First-principles data

Task: estimate the DFT-r2SCAN result for CaCu4MgSb4Sr2 in C2/m (-1% (001) biaxial strain).
Answer: first-shell Mg bond distance (max.) 3.208 angstrom and strain along the (001) plane normal 0.578 %

Q: What does DFT-r2SCAN give for CdMgSSe in Pmm2 (under an applied pressure of 1 GPa)?
A: The first-shell Mg bond distance (max.) is 2.543 angstrom and the (V − V0)/V0 is -1.711 %.